Q: What does r2SCAN meta-GGA give for the Sc-vacancy pair (Sc_Si–V_Si) in 4H-silicon carbide [P63mc] (remark: Sc_Si–v_Si(-3) can rearrange into a lower defect; Sc_Si–v_Si can rearrange into a lower defect; v_Si can rearrange into a lower defect)?
A: The pairing energy (positive means attraction) for Sc_Si^-1 + V_Si^-2 → (Sc_Si-V_Si)^-3 is -0.67 eV.